Computed values

compound & symmetry & theory & result \\
\hline
Fe3 Ni3 Pt2 & Pmmm & r²SCAN & single-crystal elastic constant C11 286 GPa; single-crystal elastic constant C12 170 GPa; single-crystal elastic constant C13 169 GPa; single-crystal elastic constant C22 318 GPa; single-crystal elastic constant C23 160 GPa; single-crystal elastic constant C33 277 GPa \\
N1 Sc3 Si1 & P4/mbm & r²SCAN & single-crystal elastic constant C11 232 GPa; single-crystal elastic constant C12 69.1 GPa; single-crystal elastic constant C13 74.3 GPa; single-crystal elastic constant C33 212 GPa; single-crystal elastic constant C44 75.5 GPa; single-crystal elastic constant C66 83.8 GPa \\
La2MgZn3 & P-3m1 & r²SCAN & single-crystal elastic constant C11 89.9 GPa; single-crystal elastic constant C12 37.5 GPa; single-crystal elastic constant C13 31.5 GPa; single-crystal elastic constant C33 74.7 GPa; single-crystal elastic constant C44 22.0 GPa; single-crystal elastic constant C14 5.0 GPa \\
Ca2 Ni1 O6 V1 & P2$_{1}$/m & r2SCAN+U & single-crystal elastic constant C11 270 GPa; single-crystal elastic constant C12 126 GPa; single-crystal elastic constant C13 112 GPa; single-crystal elastic constant C22 294 GPa; single-crystal elastic constant C23 120 GPa; single-crystal elastic constant C33 244 GPa \\
Na2H2P2O7·6H2O & C2/c & r2SCAN+rVV10 & single-crystal elastic constant C11 58.2 GPa; single-crystal elastic constant C12 18.4 GPa; single-crystal elastic constant C13 23.4 GPa; single-crystal elastic constant C22 58.9 GPa; single-crystal elastic constant C23 17.1 GPa; single-crystal elastic constant C33 46.1 GPa \\
Al5 La3 Ni1 & P$\bar{6}$2m & r²SCAN & single-crystal elastic constant C11 94.2 GPa; single-crystal elastic constant C12 43.5 GPa; single-crystal elastic constant C13 49.6 GPa; single-crystal elastic constant C33 104 GPa; single-crystal elastic constant C44 63.6 GPa \\
Mo5 Ta1 W6 & Immm & r²SCAN & single-crystal elastic constant C44 126 GPa; single-crystal elastic constant C55 168 GPa; single-crystal elastic constant C66 125 GPa \\
Er1 Mg1 Sn1 & I4/mmm & r²SCAN & single-crystal elastic constant C11 117 GPa; single-crystal elastic constant C12 53.3 GPa; single-crystal elastic constant C13 23.3 GPa; single-crystal elastic constant C33 140 GPa; single-crystal elastic constant C44 32.5 GPa; single-crystal elastic constant C66 70.8 GPa \\
C$_{9}$H$_{14}$CdKN$_{3}$O$_{10}$ & P$\bar{1}$ & r2SCAN+rVV10 & single-crystal elastic constant C11 32.6 GPa; single-crystal elastic constant C12 24.8 GPa; single-crystal elastic constant C13 23.5 GPa; single-crystal elastic constant C22 49.0 GPa; single-crystal elastic constant C23 35.5 GPa; single-crystal elastic constant C33 66.3 GPa \\
As2 Hf1 & Pnma & r²SCAN & single-crystal elastic constant C11 217 GPa; single-crystal elastic constant C12 84.9 GPa; single-crystal elastic constant C13 65.1 GPa; single-crystal elastic constant C22 206 GPa; single-crystal elastic constant C23 65.2 GPa; single-crystal elastic constant C33 241 GPa \\
Co2 Ge4 Ho3 & C2/m & r²SCAN & single-crystal elastic constant C11 161 GPa; single-crystal elastic constant C12 87.8 GPa; single-crystal elastic constant C13 42.7 GPa; single-crystal elastic constant C22 193 GPa; single-crystal elastic constant C23 42.5 GPa; single-crystal elastic constant C33 218 GPa \\
Cu1 La1 Se3 Sn1 & P2$_{1}$/m & r2SCAN+rVV10 & single-crystal elastic constant C44 20.1 GPa; single-crystal elastic constant C55 9.4 GPa; single-crystal elastic constant C66 44.2 GPa; single-crystal elastic constant C15 -9.8 GPa; single-crystal elastic constant C25 -5.8 GPa; single-crystal elastic constant C35 -14.4 GPa \\
P2 Y1 Zn2 & P$\bar{3}$m1 & r²SCAN & single-crystal elastic constant C11 138 GPa; single-crystal elastic constant C12 57.6 GPa; single-crystal elastic constant C13 69.4 GPa; single-crystal elastic constant C33 147 GPa; single-crystal elastic constant C44 50.0 GPa; single-crystal elastic constant C14 13.6 GPa \\
Ag1 Cr1 F2 O2 & P2$_{1}$/m & r2SCAN+U & single-crystal elastic constant C44 18.8 GPa; single-crystal elastic constant C55 17.0 GPa; single-crystal elastic constant C66 31.8 GPa; single-crystal elastic constant C15 5.9 GPa; single-crystal elastic constant C25 6.1 GPa; single-crystal elastic constant C35 -14.6 GPa \\
Cu1 Hf1 Sc1 Se4 & Imma & r²SCAN & single-crystal elastic constant C11 124 GPa; single-crystal elastic constant C12 42.6 GPa; single-crystal elastic constant C13 55.4 GPa; single-crystal elastic constant C22 111 GPa; single-crystal elastic constant C23 58.9 GPa; single-crystal elastic constant C33 103 GPa \\
In2 Pd4 Sr3 & C2/m & r²SCAN & single-crystal elastic constant C11 72.4 GPa; single-crystal elastic constant C12 39.0 GPa; single-crystal elastic constant C13 38.2 GPa; single-crystal elastic constant C22 106 GPa; single-crystal elastic constant C23 55.8 GPa; single-crystal elastic constant C33 92.3 GPa \\
Cr1 Ga4 Rh5 & Pmmm & r²SCAN & single-crystal elastic constant C11 294 GPa; single-crystal elastic constant C12 141 GPa; single-crystal elastic constant C13 166 GPa; single-crystal elastic constant C22 297 GPa; single-crystal elastic constant C23 169 GPa; single-crystal elastic constant C33 272 GPa \\
Al2 S6 Si1 Sr1 & C2/c & r2SCAN+rVV10 & single-crystal elastic constant C46 4.7 GPa \\
RbK2BiBr6 & R3 & r2SCAN+rVV10 & single-crystal elastic constant C15 0.8 GPa \\
Fe2 O5 Te1 & P2$_{1}$/c & r2SCAN+U & single-crystal elastic constant C44 67.0 GPa; single-crystal elastic constant C55 59.2 GPa; single-crystal elastic constant C66 40.0 GPa; single-crystal elastic constant C15 4.9 GPa; single-crystal elastic constant C25 -6.3 GPa; single-crystal elastic constant C35 -8.8 GPa \\
O8 P2 Rb2 U1 & P$\bar{3}$ & r2SCAN+U & single-crystal elastic constant C11 48.0 GPa; single-crystal elastic constant C12 9.1 GPa; single-crystal elastic constant C13 33.5 GPa; single-crystal elastic constant C33 81.8 GPa; single-crystal elastic constant C44 13.5 GPa; single-crystal elastic constant C14 3.0 GPa \\
Ca2Zn12Al5 & R-3m & r²SCAN & single-crystal elastic constant C11 140 GPa; single-crystal elastic constant C12 40.2 GPa; single-crystal elastic constant C13 47.0 GPa; single-crystal elastic constant C33 148 GPa; single-crystal elastic constant C44 40.9 GPa; single-crystal elastic constant C14 -0.1 GPa \\
Co1 S4 Zr2 & Cm & r²SCAN & single-crystal elastic constant C11 106 GPa; single-crystal elastic constant C12 21.2 GPa; single-crystal elastic constant C13 53.4 GPa; single-crystal elastic constant C22 167 GPa; single-crystal elastic constant C23 43.9 GPa; single-crystal elastic constant C33 124 GPa \\
Ca13 F43 Y6 & R3 & r²SCAN & single-crystal elastic constant C11 142 GPa; single-crystal elastic constant C12 69.1 GPa; single-crystal elastic constant C13 62.3 GPa; single-crystal elastic constant C33 150 GPa; single-crystal elastic constant C44 45.1 GPa; single-crystal elastic constant C14 -1.2 GPa \\